DFT results

According to r2SCAN+SOC, La₂YBiTe₂ (C2) has a unit-cell volume (Z = 2) of 400.9 Å³.

According to DFT (r2SCAN), Al₂TeO₆ (P3̄1m) has a volume of the conventional unit cell (Z = 1) of 83.34 Å³.

According to DFT (r2SCAN), WFe4Al (F-43m) has a volume of the unit cell of 303.1 Å³, a number of atoms in the cell of 24 and a volume per atom of 12.63 Å³.

At the DFT-PBEsol level, NiAs-type FeTe shows a volume of the unit cell (Z = 2) of 69.28 Å³.

At the PET-OMAD-S (machine-learned potential) level, luberoite (Pt₅Se₄) shows a volume of the conventional unit cell of 330.0 Å³ and a number of atoms in the cell of 18.

At the r2SCAN+D3(BJ)-ATM level, Pd₃CuSn₄ (P3̄m1) shows a volume of the conventional unit cell (8 atoms) of 155.8 Å³.

At the DFT-PBEsol level, ordered In₀.₅Ga₀.₅P (Cm) shows a unit-cell volume of 542.7 Å³ and a number of atoms in the cell of 24.

According to DFT-PBE, TmFeGe (Pmc2₁) has a unit cell volume of 214.4 Å³ and a number of atoms in the cell of 12.